Calculated properties

| compound | space group | theory | result |
|---|---|---|---|
| NaBO2 | P21/c, monoclinic | DFT (r2SCAN) | conventional cell volume 176.3 Å³; number of atoms in the cell 16 |
| Rb2N3Br | P4/mbm, tetragonal | r²SCAN+rVV10 | conventional cell volume (12 atoms) 277.9 Å³ |
| tetragonal TaNaO3 | - | PET-OMAD-S (machine-learned potential) | conventional cell volume (Z = 2) 119.1 Å³ |
| AuCsS | Cmcm, orthorhombic | DFT (PBEsol) | conventional cell volume 390.6 Å³; number of formula units Z 4 |
| Cs2Hf3O8 | C2/m, monoclinic | hybrid DFT (HSE06) | conventional cell volume (Z = 4) 957.3 Å³; volume per atom 18.41 Å³ |
| CaGeTe2 | P1, triclinic | DFT (PBEsol) | conventional cell volume (4 atoms) 117.8 Å³ |
| Bi2Ga2Sc5 | Cmce, orthorhombic | DFT (r2SCAN) | conventional cell volume (Z = 4) 827.6 Å³; volume per atom 22.99 Å³ |
| MoTiNb2 | C2/m, monoclinic | DFT (r2SCAN) | conventional cell volume 135.8 Å³; number of atoms in the cell 8 |
| SnLa | Pm-3m, cubic | hybrid DFT (HSE06) | conventional cell volume 62.18 Å³; number of atoms in the cell 2 |
| Ni2YTe3 | P21/m, monoclinic | DFT (r2SCAN) | conventional cell volume (12 atoms) 298.7 Å³ |
| Y2Br4ICl | Cm, monoclinic | MACE-MPA-0+D3(BJ) (machine-learned potential) | conventional cell volume 572.8 Å³; number of formula units Z 2; volume per atom 35.80 Å³ |
| Cs2As4O7 | C2 | DFT (r2SCAN) | conventional cell volume 551.2 Å³; number of atoms in the cell 26 |
| Ni9Nb4Ti2 | Cm, monoclinic | DFT (r2SCAN) | conventional cell volume 393.6 Å³; number of formula units Z 2 |
| In2Sc3AlN6 | Pm | MACE-MPA-0+D3(BJ) (machine-learned potential) | conventional cell volume 134.5 Å³; number of formula units Z 1 |
| CuNi4O8 | Cm | DFT (r2SCAN) | conventional cell volume (Z = 2) 245.7 Å³ |
| AgPt2Sc | Fm-3m, cubic | DFT (PBE) | conventional cell volume 274.4 Å³; number of formula units Z 4; volume per atom 17.15 Å³ |